Computed values

monoclinic zirconium dioxide, Si_Zr defect
functional: DFT-HSE06
remark: some electrons of Si_Zr(-2) may be the host's own
transition level above valence band (-1/-2): 4.83 eV
transition level below conduction band (-1/-2): 0.38 eV

Fe2Ca11N10 in Cm, #8
functional: DFT-r2SCAN
electron density of states mass: 2.5 m_e
effective density of conduction states at 300 K: 1e+20 per cm³
distance to the next conduction band of its spin: 0.17 eV
distance to the conduction bottom of the other spin: 0.04 eV
hole mass: 2.8 m_e
hole density of states mass: 2.1 m_e

2H-molybdenum sulfide selenide, mobile electrons
functional: r²SCAN with spin–orbit coupling
remark: The undoped crystal's own electrons and holes change the coefficient by 10 μV/K or more up to 10¹⁸ per cm³ at 900 K, and the second set's often at heavier doping and lower temperature too. Those values hang on the gap, and on giving electrons and holes the same relaxation time. r2SCAN usually makes a gap too narrow. HSE06 gives these bands a gap of 1.35 eV
highest power factor over relaxation time (with a coefficient of at least 100 microvolt per K, 300 K): 29 ×10¹⁰ W/(m K² s)

AuSb2 in Pa-3
functional: DFT-r2SCAN
formation energy: -0.06 eV per atom
experimental value: formation enthalpy -19.5 kJ/mol (298 K)

Cu2HgGeSe2S2 in C2, (100) surface
functional: DFT-r2SCAN
surface energy: 0.33 J/m²

SnPtSe in Pca21, #29
functional: r²SCAN with spin–orbit coupling
remark: The undoped crystal's own electrons and holes change the coefficient by 10 μV/K or more up to 10¹⁹ per cm³ at 600 K and up to 10²⁰ at 900 K, and the second set's often at heavier doping and lower temperature too. Those values, of which some even have their sign reversed, hang on the gap, and on giving electrons and holes the same relaxation time. r2SCAN usually makes a gap too narrow. HSE06 gives these bands a gap of 0.67 eV
undoped Seebeck coefficient (a, 300 K): -381 μV/K
undoped Seebeck coefficient (a, 600 K): -234 μV/K
undoped Seebeck coefficient (a, 900 K): -161 μV/K
undoped Seebeck coefficient (b, 600 K): 62 μV/K
undoped Seebeck coefficient (b, 900 K): 44 μV/K

Be3CaTeO7 in P63mc, #186
functional: r²SCAN, of the electrons alone, at long wavelengths
birefringence: 0.038
refractive index: 1.878

Ru2TaHf3 in P4/mmm, #123
functional: DFT-r2SCAN
plasma frequency: 4.79 eV
rms Fermi velocity: 4.92 ×10⁵ m/s
resistivity times mean free path: 11.2 ×10⁻¹⁶ Ω m²
lowest plasma frequency: 3.59 eV
highest plasma frequency: 5.29 eV
resistivity times mean free path along best axis: 9.17 ×10⁻¹⁶ Ω m²

HfV2O4 in Imma
functional: MACE-MPA-0 (machine-learned potential)
lowest optical phonon at the zone centre (negative if imaginary): 52.27 cm⁻¹

YAg2ScO4 in P-3m1, electrons
functional: r²SCAN with spin–orbit coupling
Seebeck coefficient at 300 K (doping 1e+18 per cm³): -451 μV/K
Seebeck coefficient at 300 K (doping 1e+19 per cm³): -257 μV/K
Seebeck coefficient at 300 K (doping 1e+20 per cm³): -96 μV/K

Ag4P2S7 in C2/c, #15
functional: DFT-r2SCAN
mean Bader basin volume (Ag): 20.9 Å³
mean Bader basin volume (P): 10.8 Å³
mean Bader basin volume (S): 24.6 Å³

Au4ZnIn in P21/m
functional: DFT-r2SCAN
computed band gap with spin-orbit coupling: 0.00 eV

AgNO3 in R3m
functional: DFT-r2SCAN
mean electronic permittivity: 3.30

SrCaZnGa in Amm2
functional: DFT-r2SCAN
elastic constant (C44): 15.2 GPa
elastic constant (C55): 25.2 GPa
elastic constant (C66): 28.0 GPa

Np3CeCs4Se8 in R-3m, #166
functional: r²SCAN+rVV10
electrons per atom (filled shells, Cs 5p): 6.0
band centre from the valence band top (filled shells, Cs 5p): -9.59 eV
electrons per atom (filled shells, Ce 5d): 1.7
electrons per atom (filled shells, Ce 4f): 1.2
band centre from the valence band top (filled shells, Ce 4f): -0.21 eV
electrons per atom (filled shells, Np 6d): 1.9

Pb6Se5 in C2/m, #12
functional: r²SCAN+rVV10
computed band gap with spin-orbit coupling: 0.00 eV